{"compound": "AlPt₄Ti", "space_group": "#65", "system": "biaxial ε∥ = +3%, (001) plane", "method": "DFT (r2SCAN)", "longest distance from Pt to its first shell of neighbours [Å]": 3.124, "strain normal to the (001) plane [%]": -4.130}